Simulation summary

Within VASP (PBE), Bi-doped Si(001) with +2% applied strain in Sb ambient (Δμ_Sb = −0.25 eV) is found to have a surface energy γ of 0.530 J/m^2, a clearing chemical potential of -0.968 eV, a distance in μ from phase coexistence of 0.65 eV and a segregation energy E_seg of -1.60 eV.